DFT results

## ZnCaBa$_4$ (P4/mmm, No. 123)
r2SCAN results
shortest Ba–Zn distance: 3.51 Å
shortest Ba–Ba bond length: 3.80 Å
shortest Ca–Ca bond length: 4.17 Å